Formula; Space group; Theory; Remark; Result
AgCuAsO4; I-4; PBEsol+U; other calculations of this phase find no net moment; net magnetic moment 0.97 μB/formula unit
Cd1 Mg1 P4 Sn2; I-4; DFT-HSE06; -; total spin moment 0.00 μB/formula unit
Ga1 Mg6 Zn3; P63mc; DFT-r2SCAN; -; net moment per formula unit 0.00 μB
Cr2 Mn6 Ti3 Zr1; P3m1; DFT-r2SCAN; -; net magnetic moment 7.01 μB per formula unit
Be3 Sb2; P42/nmc; r²SCAN+rVV10; -; total spin moment 0.00 μB/formula unit
Zr7B10S2; P-3m1; DFT-r2SCAN; -; net magnetisation 0.00 μB per formula unit
Y15Ag16GaSe32; P1; DFT-HSE06; -; magnetic moment per formula unit 0.00 μB
H2 Ni1 O2; P-3m1; PW91; other calculations of this phase find no net moment; magnetic moment per formula unit 2.0 μB